Calculated properties

| Crystal | Symmetry | Theory | net magnetization [μB per atom] |
|---|---|---|---|
| Cs2MoSe4 | Pnma | r2SCAN+rVV10 | 0.00 |
| Hg2O7W2 | P-1 | r²SCAN | 0.00 |